Calculated properties

Within r²SCAN+rVV10, P63/mmc Mo2GaC(0001) on F-43m BAs(110) is found to have a shortest distance across of 2.22 Å and an interface dipole of -0.26 eV.